{"formula": "C2 Cr1 Fe1 La1", "sg": "No. 119", "xc": "r²SCAN", "color coordinate L*": 74, "CIELAB red-green coordinate a*": 3, "color parameter b*": 5, "CIELAB chroma": 5}